Computed values

Li₃AgGe₂O₆ (space group P2₁, no. 4) was studied in PBEsol, where its computed minimum direct band gap equals 1.336 eV.
Within PBEsol, Cd₄ZnSTe₄ (space group Cm, no. 8) is found to have a computed minimum direct band gap of 0.583 eV.
Within HSE06, HfFeIrIn intermetallic (space group F-43m, no. 216) (biaxial ε_∥ = +1.2%, (110) plane) (remark: doubtful) is found to have a computed minimum direct band gap of 0.684 eV.
Within LDA, C₃H₅NS₂ (space group P-1, no. 2) (at 6 gigapascals) is found to have a computed minimum direct band gap of 2.149 eV.
Within r2SCAN, Au₂CdGeS₄ (space group Pmn2₁, no. 31) (constrained to the Ag₂CdGeS₄ lattice) is found to have a computed minimum direct band gap of 1.624 eV.
Hg₄Mg₃Se₂Te₅ (space group R3m, no. 160) was studied in HSE06, where its computed minimum direct band gap equals 0.303 eV and its hole effective mass (harmonic mean over directions) equals 0.161 m_0.
the aluminum selenide Al₂Se₃ (space group Pna2₁, no. 33) was studied in DD-r²SCANH, where its computed minimum direct band gap equals 2.149 eV and its median ħω of optical transitions equals 6.337 eV. Experiment gives Al2Se3 (defect wurtzite, P63mc) a band gap of 3.1 eV (300 K).
Within HSE06+D3, a sheet of TeSe2 (space group C2/m) (2 layers) is found to have a computed minimum direct band gap of 2.184 eV and a hole effective mass (harmonic mean over directions) of 0.329 m_0.